Simulation summary

At the GLLB-SC level, germanium carbide (space group R3̄m, #166) shows a harmonic average of the effective mass of holes over crystal directions of 0.305 m_0.
According to revPBE, HfPdRuSi₂ (space group I4̄m2, #119) has a formation energy per atom of -0.7 eV/atom.
According to PBEsol, AuGeSc (space group P6₃mc, #186) (at 10 GPa) (remark: doubtful) has an electronic density of states near the Fermi level (within about 0.2 eV) of 0.200 states/eV per atom, a direction-averaged resistivity scaling figure of merit (ρ0λ) of 52.76 10⁻¹⁶ Ω m² and a ρλ along the c-axis of 48.49 10⁻¹⁶ Ω m².
At the PET-OMat-S (machine-learned potential) level, AlAs₃Ga₂ (space group I4̄m2, #119) shows a softest optical mode frequency at q = 0 (negative if unstable) of 72.13 cm^-1, a Tr(κL)/3 at 300 K of 27.11 W m⁻¹ K⁻¹, a κph(300 K) perpendicular to the c axis of 29.35 W m⁻¹ K⁻¹ and an isotropic average of the lattice thermal conductivity tensor at 300 K in the absence of isotopic disorder of 27.50 W m⁻¹ K⁻¹.
According to r2SCAN, Li₂MgZn (space group F4̄3m, #216) has an electrical resistivity at 300 K of 9 μΩ cm.
At the PBE+D3(BJ) level, a nanosheet of AsBrZr (space group P3m1, #156) (1 layer) shows a cleavage energy of 0.4 J/m^2.
According to r2SCAN+rVV10, CaO₈S₂Sr (space group Amm2, #38) has a volume per atom of 13 Å³ per atom.
According to PBE, C₂LaReSr (space group Pnma, #62) has a formation energy per atom of -0.1 eV/atom.
At the r2SCAN level, C₂HfSi (space group P4̄m2, #115) (+2% biaxial strain in the (001) plane, other dimensions held) shows a strain energy per atom of 12.31 meV per atom and a mean in-plane normal stress in the tension-positive convention of 7.314 GPa.
According to HSE06, NaCl-type barium sulfide (-0.8% biaxial strain in the (110) plane) has a theoretical bandgap of 3.1 eV. Experiment gives unstrained BaS (rock salt, Fm-3m) a band gap of 3.8 eV (indirect).
According to DD-r2SCANH with spin-orbit coupling, BaZn2P2 (space group P-3m1) has a DD-r²SCANH direct–fundamental gap difference Eg,dir − Eg of 0.33 eV.
According to PBEsol, AlIrLiPt (space group F4̄3m, #216) has a square-wire resistivity ρ (w = 8 nm, T = 300 K) of 11.8 μΩ cm.